Calculated properties

At the GGA-PBEsol level, GdCr4C4 (I4/m) shows a ΔH$_{f}$ of -0.26 eV per atom.